DFT results

Sn<sub>3</sub>IrF<sub>3</sub> (Im-3)
functional: r2SCAN+rVV10
heat of formation: -1.8 eV/atom

C<sub>14</sub>H<sub>15</sub>FO<sub>3</sub>S (P-1)
functional: r2SCAN+rVV10
convex hull distance ΔE<sub>hull</sub>: 172 meV atom⁻¹
atomisation energy per atom: 4.87 eV/atom
volumetric mass density: 1.43 g/cm^3

ZrCr<sub>2</sub> (I4<sub>1</sub>/amd)
functional: r2SCAN
average Bader charge of Zr: 1.12 e
average Bader charge of Cr: -0.56 e

MgRhCuIn (Pmmm)
functional: r2SCAN
electric field gradient V<sub>zz</sub> at Cu: 2.87 ×10²¹ V/m²
η of the EFG at Cu: 0.27
Cu quadrupolar coupling magnitude: 15.3 MHz
highest Cu NQR frequency: 7.73 MHz
electric field gradient V<sub>zz</sub> at In: -9.87 ×10²¹ V/m²
η of the EFG at In: 0.04

Ag<sub>2</sub>Se<sub>3</sub>Mo<sub>3</sub>O<sub>16</sub> (C2)
functional: r2SCAN
remark: doubtful
CBM effective mass: 8.23 m_e

Ga<sub>7</sub>N<sub>2</sub>P<sub>2</sub>As<sub>3</sub> (R3m), biaxially strained by +1.5% in the (0001) plane, cell otherwise fixed
functional: r2SCAN
E<sub>strain</sub>: 5.447 meV atom⁻¹
average in-plane normal stress (+ tensile, − compressive): 3.005 GPa

BaSrAuGa (Amm2)
functional: r2SCAN
width of the photon-energy range with hyperbolic dispersion: 0.00 eV
average interband ε₂ between 800 and 2500 nm: 23

Ag14SnGe (Amm2)
functional: r2SCAN
free-carrier plasma frequency: 6.13 eV
r.m.s. Fermi speed: 9.59 ×10⁵ m/s
product of resistivity and mean free path: 13.6 ×10⁻¹⁶ Ω m²
smallest principal plasma frequency: 5.69 eV
maximum plasma frequency: 6.48 eV
ρ × λ (best axis): 12.6 ×10⁻¹⁶ Ω m²